Computed values

crystal & symmetry & theory & remark & result \\
\hline
monoclinic lithium calcium iron oxide (LiCaFeO$_{3}$) & C2 & DFT-PBEsol & doubtful: it relaxed to a cell whose proportions differ from the given one's by over 8% & volume of the conventional unit cell (12 atoms) 131.9 Å³; volume per atom 10.99 Å³ \\
orthorhombic zirconium(IV) selenide & Pca2$_{1}$ & DFT-PBEsol & - & volume of the conventional unit cell 269.8 Å³; number of atoms in the cell 12 \\
rhombohedral Ta-Mo compound Ta$_{6}$Mo & R-3 & DFT (r2SCAN) & - & volume of the conventional unit cell (hexagonal axes, Z = 3) 370.7 Å³ \\
orthorhombic Nb-Fe-Cu compound Nb$_{3}$FeCu & Fmmm & DFT (r2SCAN) & - & volume of the conventional unit cell 636.1 Å³; number of formula units Z 8; volume per atom 15.90 Å³ \\
cubic Ir-Zn-Al compound Ir$_{4}$ZnAl$_{3}$ & Im-3m & DFT (r2SCAN) & - & volume of the conventional unit cell (Z = 2) 214.6 Å³; volume per atom 13.41 Å³ \\
cubic Lu-In compound LuIn$_{3}$ & Pm-3m & SevenNet-l3i5 (machine-learned potential) & - & volume of the conventional unit cell 97.92 Å³; number of formula units Z 1 \\
Eu2YMn intermetallic & Pnma & PBE+U & - & volume of the conventional unit cell (Z = 4) 528.8 Å³ \\
tetragonal potassium thallium sulfide (KTlS$_{2}$) & I-42d & hybrid DFT (HSE06) & - & volume of the conventional unit cell (Z = 4) 492.8 Å³ \\
monoclinic Cd$_{2}$Sn$_{2}$As$_{2}$PSb & C2 & PET-OMAD-S (machine-learned potential) & - & volume of the conventional unit cell 457.7 Å³; number of atoms in the cell 16 \\
Pt4AuNi5 & P4/mmm & DFT-PBEsol & - & volume of the conventional unit cell 130.0 Å³; number of atoms in the cell 10; volume per atom 13.00 Å³ \\
monoclinic barium zinc germanide (Ba$_{2}$Zn$_{2}$Ge) & C2/c & DFT (r2SCAN) & - & volume of the conventional unit cell 579.0 Å³; number of formula units Z 4; volume per atom 28.95 Å³ \\
orthorhombic niobium silicide (Nb$_{6}$Si$_{5}$) & Ibam & DFT (r2SCAN) & - & volume of the conventional unit cell 691.2 Å³; number of atoms in the cell 44; volume per atom 15.71 Å³ \\
trigonal magnesium tin oxide (MgSn$_{2}$O$_{3}$) & P3m1 & OFR2 & - & volume of the conventional unit cell 209.7 Å³; number of atoms in the cell 12; volume per atom 17.47 Å³ \\
trigonal Ni-Co-Pd compound NiCo$_{2}$Pd & P3m1 & DFT (r2SCAN) & - & volume of the conventional unit cell 47.66 Å³; number of atoms in the cell 4 \\
trigonal Ge$_{3}$SSe$_{2}$ & P-3m1 & optB86b-vdW & - & volume of the conventional unit cell (Z = 1) 128.3 Å³ \\
Ga5As4Sb & R3m & DFT-PBEsol & - & volume of the conventional unit cell (hexagonal axes, 30 atoms) 714.4 Å³; volume per atom 23.81 Å³ \\